{"formula": "In2Ti3Zn2", "sg": "#65", "xc": "r2SCAN meta-GGA", "V/N [A^3/atom]": 17.3}
{"formula": "Ca3Si4Y3", "sg": "#38", "xc": "r2SCAN meta-GGA", "V/N [A^3/atom]": 24.6}
{"formula": "Al3Co3HfRu3Zr2", "sg": "#44", "xc": "DFT (PBEsol)", "V/N [A^3/atom]": 14.2}
{"formula": "IrLiSiTi", "sg": "#216", "xc": "TPSS", "V/N [A^3/atom]": 13.2}
{"formula": "ordered Hf0.25Ti0.75O2", "sg": "#3", "xc": "DFT (PBEsol)", "V/N [A^3/atom]": 10.6}
{"formula": "CaInRh2Si", "sg": "#107", "case": "at 5 GPa", "xc": "r2SCAN meta-GGA", "V/N [A^3/atom]": 18.2}
{"formula": "C6Hf2Si3W", "sg": "#156", "xc": "PET-OMat-S (machine-learned potential)", "V/N [A^3/atom]": 12.8}
{"formula": "H2I4LiRb", "sg": "#23", "xc": "HISS", "V/N [A^3/atom]": 34.8}